First-principles data

compound; symmetry; method; result
VN; P6_3/mmc; MACE-MPA-0 (machine-learned potential); cell volume (4 atoms) 35.63 Å³
ZrY2N3; C2/m; MACE-MPA-0 (machine-learned potential); "unit cell volume 165.5 Å³; number of formula units Z 2"